Computed values

Q: What does r2SCAN meta-GGA give for trigonal Nb2B2C (P-3m1, #164)?
A: The volume of the unit cell is 150.4 Å³ and the number of formula units Z is 3.

Q: What does r2SCAN meta-GGA give for PbMgOsO6 (P312)?
A: The volume of the unit cell (Z = 1) is 118.1 Å³.